| Crystal | Symmetry | Method | Result |
|---|---|---|---|
| AlV2Se4 | Fd-3m | DFT (r2SCAN) | electrons per atom (filled shells, Al 3p) 1.6; electrons per atom (filled shells, V 3d) 3.7; band centre from the Fermi level (filled shells, V 3d) -1.36 eV; electrons per atom (filled shells, Se 4p) 4.7; band centre from the Fermi level (filled shells, Se 4p) -3.29 eV |
| Nb₂PdPt₆ | No. 12 | DFT (r2SCAN) | electrons per atom (filled shells, Nb 4d) 4.1; band centre from the Fermi level (filled shells, Nb 4d) -3.55 eV; electrons per atom (filled shells, Pd 4d) 9.2; band centre from the Fermi level (filled shells, Pd 4d) -3.76 eV; electrons per atom (filled shells, Pt 5d) 8.9; band centre from the Fermi level (filled shells, Pt 5d) -3.73 eV |